According to r2SCAN+SOC, Sc<sub>2</sub>Fe<sub>3</sub>Co intermetallic in #166 has a local orbital moment on Sc for spin quantisation along the a axis of -0.004 Bohr magnetons and a local orbital moment on Co for spin quantisation along the a axis of 0.059 Bohr magnetons.
At the r2SCAN+SOC level, NiPd<sub>2</sub> intermetallic in #71 shows a Ni orbital magnetic moment (spin quantization axis along b) of 0.083 Bohr magnetons, a Pd orbital magnetic moment (spin quantization axis along b) of 0.029 Bohr magnetons, a m<sub>L</sub>(Ni) with spins along the c direction of 0.081 Bohr magnetons and a m<sub>L</sub>(Pd) with spins along the c direction of 0.030 Bohr magnetons.
According to r2SCAN+SOC, YVO3 in Imma has a local orbital moment on V for spin quantisation along the a axis of -0.034 Bohr magnetons and a m<sub>L</sub>(V) with spins along the c direction of -0.031 Bohr magnetons.
At the r2SCAN+SOC level, TiTaFe2 in P4/mmm shows a m<sub>L</sub>(Fe) with spins along the c direction of 0.032 Bohr magnetons and a local orbital moment on Fe for spin quantisation along the a axis of 0.030 Bohr magnetons.
At the r2SCAN+SOC level, Ni2RuRh5 in I4/mmm shows a m<sub>L</sub>(Ni) with spins along the c direction of 0.052 Bohr magnetons.
According to r2SCAN+SOC, AlCr2VS6 in R3 has a m<sub>L</sub>(V) with spins along the c direction of -0.019 Bohr magnetons and a local orbital moment on V for spin quantisation along the a axis of -0.028 Bohr magnetons.
At the r2SCAN+SOC level, Ni<sub>2</sub>RhPt intermetallic in #119 shows a m<sub>L</sub>(Rh) with spins along the c direction of 0.050 Bohr magnetons.
At the r2SCAN+SOC level, indium titanium vanadium fluoride (InTiVF<sub>6</sub>) in #15 shows a m<sub>orb</sub>(Ti) for M ∥ [−0.63 0 1] of -0.006 Bohr magnetons, a m<sub>orb</sub>(V) for M ∥ [−0.63 0 1] of -0.028 Bohr magnetons, a m<sub>orb</sub>(Ti) for M ∥ [1 0 0.14] of -0.020 Bohr magnetons and a m<sub>orb</sub>(V) for M ∥ [1 0 0.14] of -0.027 Bohr magnetons.